formula	symmetry	method	result
KScTe4	P4/nbm, no. 125	LDA	unit-cell volume (12 atoms) 363.4 Å³; volume per atom 30.28 Å³
Fe2SeO6	P321, no. 150	PBE+U	cell volume V 281.1 Å³; number of formula units Z 3